When the (001) LaRu$_{2}$P$_{2}$ surface in I4/mmm (terminated by half a plane of La, with P beneath) is calculated with DFT-r2SCAN, the work function φ is 2.0 eV.